First-principles data

Compound	Space group	Method	Result
YSb3S6	P21/m	r2SCAN+rVV10	electron density-of-states effective mass 1.1 m_e; effective density of states in the conduction band at 300 K 2.9e+19 cm^-3; energy difference between the first and second conduction bands 0.40 eV; mh* 1.1 m_e; effective hole mass for density of states calculations 1.6 m_e; effective density of states in the valence band at 300 K 5.3e+19 cm^-3
Ba2EuCl7	P21/c	r2SCAN+rVV10	electron density-of-states effective mass 5.5 m_e; effective density of states in the conduction band at 300 K 3.2e+20 cm^-3; CB1–CB2 separation within the CBM spin channel 0.00 eV; opposite-spin CB edge relative to the overall CB minimum 4.14 eV; mh* 20 m_e; effective hole mass for density of states calculations 7.3 m_e
Ca8PdN4	F-43m	r2SCAN	electron density-of-states effective mass 8.4 m_e; effective density of states in the conduction band at 300 K 6.2e+20 cm^-3; energy difference between the first and second conduction bands 0.00 eV; mh* 0.18 m_e; effective hole mass for density of states calculations 0.14 m_e; effective density of states in the valence band at 300 K 1.4e+18 cm^-3
AgVF6	C2/m	r2SCAN	electron density-of-states effective mass 9.0 m_e; effective density of states in the conduction band at 300 K 6.8e+20 cm^-3; energy difference between the first and second conduction bands 0.00 eV; mh* 2.2 m_e; effective hole mass for density of states calculations 4.4 m_e; effective density of states in the valence band at 300 K 2.3e+20 cm^-3